First-principles data

Calculations on NbOBr3 (space group Ama2) with r²SCAN+rVV10 yield an energy of formation of -1.47 eV/atom. Experiment gives NbOBr3 (phase not stated) a formation enthalpy of -179.3 kcal/mol (298 K).